Simulation summary

Q: What does r²SCAN give for La2IrCu (space group Amm2)?
A: The Vzz(Cu) is -4.21 ×10²¹ V/m², the EFG asymmetry parameter η at the Cu site is 0.98, the magnitude of CQ(Cu) is 22.4 MHz and the highest pure quadrupole resonance frequency of copper is 12.9 MHz.

Q: What does r²SCAN give for Ca6RhAu2 (space group P-62m)?
A: The T_lum (film thickness 10 nm) is 38 %, the hyperbolic bandwidth is 0.00 eV and the absorptive part ε2 of the interband dielectric function averaged from 800 to 2500 nm is 37.

Q: What does r²SCAN give for normal spinel magnesium orthostannate?
A: The electron effective mass for density of states calculations is 0.31 m_e, the conduction band effective density of states Nc at 300 K is 4.4e+18 cm^-3, the energy separation between the two lowest conduction bands is 2.06 eV, the mh* is 2.4 m_e, the mh* (DOS) is 7.9 m_e and the effective density of states in the valence band at 300 K is 5.5e+20 cm^-3.

Task: estimate the PBEsol+DMFT result for Cr2Mn4Al3 (space group P-3m1).
Answer: largest persistent d-electron local moment in the paramagnet 0.320 μB, highest instantaneous on-site magnetic moment of the d electrons 1.969 μB and quasiparticle mass enhancement 1.412

Task: estimate the r²SCAN result for Ta3FeRu4 (space group Pmmm).
Answer: total magnetic moment per atom 0.00 μB/atom

Task: estimate the r²SCAN result for Ac2BiIrO8 (space group P-1).
Answer: electron effective mass for density of states calculations 10 m_e, conduction band effective density of states Nc at 300 K 8.2e+20 cm^-3, E(next same-spin CB) − E(lowest CB) 0.13 eV, mh* 11 m_e, mh* (DOS) 10 m_e and effective density of states in the valence band at 300 K 7.9e+20 cm^-3

Task: estimate the r²SCAN result for ZrNbSi (space group P4/nmm).
Answer: Drude plasma energy ħΩ_p 4.16 eV, rms electron group velocity at EF 5.34 ×10⁵ m/s, resistivity–mean free path product (ρλ) 16.7 ×10⁻¹⁶ Ω m², lowest free-carrier plasma energy 2.92 eV, plasma frequency along the direction where it is highest 4.66 eV and ρ × λ (best axis) 14.2 ×10⁻¹⁶ Ω m²

Q: What does r²SCAN shifted to the HSE06 gap + SOC give for zinc gallium telluride (ZnGa2Te4) (space group P-42m)?
A: The refractive index in the long-wavelength limit is 3.02, the ε∞ is 9.09, the refractive index at a wavelength of 589 nm is 3.51, the long-wavelength birefringence is 0.041, the optical anisotropy Δn (589 nm) is 0.058 and the threshold energy for direct absorption of 1 per micrometer is 1.36 eV.

Q: What does HSE give for LiMnScF6 (space group P-31c)?
A: The calculated direct band gap is 6.45 eV.

Q: What does r²SCAN give for HfCoGe (space group Pnma) (ε_biax = -1.2% in the (001) plane)?
A: The distance from cobalt to the furthest atom in its first coordination sphere is 2.475 angstrom and the lattice strain perpendicular to the (001) planes is 1.148 %.

Task: estimate the r²SCAN shifted to the HSE06 gap result for Li3LuAs2 (space group P-3m1).
Answer: refractive index for 589 nm light polarised normal to the c axis 4.11 and nc(589 nm) 4.34

Task: estimate the r²SCAN result for a substitutional phosphorus impurity at the oxygen site (3-fold site) in a sheet of palladium selenite (PdSeO3) (substituted fraction x = 1/18).
Answer: total spin moment per cell 1 μB and maximum site-projected spin moment 0.163 μB

Task: estimate the r²SCAN+rVV10 with HSE06 band edges result for the cubic GaP(110)/tetragonal Ga2AsP(100) [zincblende (110)] heterointerface (remark: not checked against measurements).
Answer: valence band offset Ev(GaP) − Ev(Ga2AsP) -0.37 eV and conduction band offset Ec(GaP) − Ec(Ga2AsP) 0.08 eV

Task: estimate the r²SCAN+rVV10 with HSE06 band edges result for WS2/WSe2 bilayer (remark: this method failed a lab check: barrier for holes).
Answer: valence band offset Ev(WSe2) − Ev(WS2) 0.603 eV

Q: What does r²SCAN+rVV10 with dielectric-dependent hybrid r²SCAN band edges give for the chalcopyrite ZnSnSb2(100)/cubic InAs(100) heterointerface, fit 3 (remark: not checked against measurements)?
A: The valence band offset Ev(ZnSnSb2) − Ev(InAs) is 0.62 eV and the conduction band offset Ec(ZnSnSb2) − Ec(InAs) is 0.66 eV.

Task: estimate the HSE06 + SOC result for Ta3AlC2 MAX phase.
Answer: undoped conductivity σ along lattice vector a divided by scattering time τ at 300 K 25 ×10¹⁸ per Ω m s, undoped conductivity σ along lattice vector a divided by scattering time τ at 600 K 35 ×10¹⁸ per Ω m s and undoped conductivity σ along lattice vector a divided by scattering time τ at 900 K 48 ×10¹⁸ per Ω m s